compound, space group, case, theory, result
Ta2W2CN3, Pm, -, MACE-MPA-0 (machine-learned potential), lowest optical phonon at the zone centre (negative if imaginary) 102.0 cm⁻¹
tetragonal Sn4CGe3, No. 115, -, r2SCAN, lowest optical phonon at the zone centre (negative if imaginary) 48.29 cm⁻¹
Rb2CdZnP2, P-6m2, -, PET-MAD-S 1.6+D3(BJ) (machine-learned potential), lowest optical phonon at the zone centre (negative if imaginary) 53.66 cm⁻¹
Mn2B, I4/mcm, on the lattice of Co2B, CHGNet 0.3.0 (machine-learned potential), lowest optical phonon at the zone centre (negative if imaginary) -382.5 cm⁻¹
rhombohedral PtCdH6, No. 148, -, HSE06, lowest optical phonon at the zone centre (negative if imaginary) -27.02 cm⁻¹
B19 IrMo, No. 51, -2% uniaxial strain along [001], r2SCAN, lowest optical phonon at the zone centre (negative if imaginary) 83.95 cm⁻¹
trigonal AlGaPSb, No. 156, +1.12% shear strain between [0001] and [11-20], LDA, lowest optical phonon at the zone centre (negative if imaginary) 53.99 cm⁻¹
orthorhombic InAl3P2Bi2, No. 35, -, r2SCAN, lowest optical phonon at the zone centre (negative if imaginary) 48.16 cm⁻¹; mean lattice thermal conductivity at 300 K 12.56 W/(m K); mean lattice thermal conductivity at 300 K with a single isotope of each element 12.57 W/(m K)
hexagonal RuNbSi, No. 187, on the lattice of NbRuGe, PET-OMAD-S (machine-learned potential), lowest optical phonon at the zone centre (negative if imaginary) 82.78 cm⁻¹
SrLaAl2Si2, P-3m1, -, PET-OMAD-S (machine-learned potential), lowest optical phonon at the zone centre (negative if imaginary) 97.08 cm⁻¹
Si3C, P-3m1, -, PET-OMAD-S (machine-learned potential), lowest optical phonon at the zone centre (negative if imaginary) 101.6 cm⁻¹
L10 FeNi, No. 123, +1.2% shear strain between [001] and [100], MACE-MPA-0 (machine-learned potential), lowest optical phonon at the zone centre (negative if imaginary) 167.1 cm⁻¹